DFT results

Pt3RhLa2P4 (space group P-4m2) by r2SCAN => plasma frequency 2.97 eV, rms Fermi velocity 4.37 ×10⁵ m/s, resistivity times mean free path 29.2 ×10⁻¹⁶ Ω m², lowest plasma frequency 2.70 eV, highest plasma frequency 3.10 eV, resistivity times mean free path along best axis 25.3 ×10⁻¹⁶ Ω m²
Sn2Ca3N2 (space group I4/mmm) by r2SCAN => plasma frequency 4.12 eV, rms Fermi velocity 6.79 ×10⁵ m/s, resistivity times mean free path 21.4 ×10⁻¹⁶ Ω m², lowest plasma frequency 1.81 eV, highest plasma frequency 4.87 eV, resistivity times mean free path along best axis 16.0 ×10⁻¹⁶ Ω m²
Ga2NbTi3 (space group P-3m1) by r2SCAN => plasma frequency 2.42 eV, rms Fermi velocity 2.35 ×10⁵ m/s, resistivity times mean free path 22.6 ×10⁻¹⁶ Ω m², lowest plasma frequency 2.16 eV, highest plasma frequency 2.87 eV, resistivity times mean free path along best axis 15.7 ×10⁻¹⁶ Ω m²
PdRhW (space group Cmcm) by r2SCAN => plasma frequency 5.24 eV, rms Fermi velocity 5.09 ×10⁵ m/s, resistivity times mean free path 9.92 ×10⁻¹⁶ Ω m², lowest plasma frequency 3.78 eV, highest plasma frequency 7.27 eV, resistivity times mean free path along best axis 5.18 ×10⁻¹⁶ Ω m²
Ir3ScSi7 (space group R-3c) by r2SCAN => plasma frequency 0.72 eV, rms Fermi velocity 2.81 ×10⁵ m/s, resistivity times mean free path 288 ×10⁻¹⁶ Ω m², lowest plasma frequency 0.66 eV, highest plasma frequency 0.75 eV, resistivity times mean free path along best axis 260 ×10⁻¹⁶ Ω m²
V3Ta3B4 (space group Amm2) by r2SCAN => plasma frequency 4.10 eV, rms Fermi velocity 4.90 ×10⁵ m/s, resistivity times mean free path 15.1 ×10⁻¹⁶ Ω m², lowest plasma frequency 3.84 eV, highest plasma frequency 4.55 eV, resistivity times mean free path along best axis 12.6 ×10⁻¹⁶ Ω m²
V2SeS3 (space group C2/m) by r2SCAN+rVV10 => plasma frequency 1.04 eV, rms Fermi velocity 2.27 ×10⁵ m/s, resistivity times mean free path 150 ×10⁻¹⁶ Ω m², lowest plasma frequency 0.21 eV, highest plasma frequency 1.49 eV, resistivity times mean free path along best axis 88.7 ×10⁻¹⁶ Ω m²
PuPdGa (space group P63/mmc) by r2SCAN => plasma frequency 1.81 eV, rms Fermi velocity 2.26 ×10⁵ m/s, resistivity times mean free path 38.5 ×10⁻¹⁶ Ω m², lowest plasma frequency 1.73 eV, highest plasma frequency 1.96 eV, resistivity times mean free path along best axis 36.2 ×10⁻¹⁶ Ω m²
Cr4MgCuSe8 (space group F-43m) by r2SCAN => plasma frequency 1.60 eV, rms Fermi velocity 2.35 ×10⁵ m/s, resistivity times mean free path 46.5 ×10⁻¹⁶ Ω m², spin polarisation of current 62 %
Pd2CuSn (space group Fm-3m) by r2SCAN => plasma frequency 7.76 eV, rms Fermi velocity 9.89 ×10⁵ m/s, resistivity times mean free path 8.08 ×10⁻¹⁶ Ω m²
BiO2 (space group P42/mnm) by r2SCAN => plasma frequency 3.65 eV, rms Fermi velocity 4.72 ×10⁵ m/s, resistivity times mean free path 17.9 ×10⁻¹⁶ Ω m², lowest plasma frequency 3.61 eV, highest plasma frequency 3.67 eV, resistivity times mean free path along best axis 17.2 ×10⁻¹⁶ Ω m²
La2Fe2B2C (space group C2/m) by r2SCAN => plasma frequency 1.79 eV, rms Fermi velocity 1.95 ×10⁵ m/s, resistivity times mean free path 34.3 ×10⁻¹⁶ Ω m², lowest plasma frequency 1.05 eV, highest plasma frequency 2.62 eV, resistivity times mean free path along best axis 17.5 ×10⁻¹⁶ Ω m²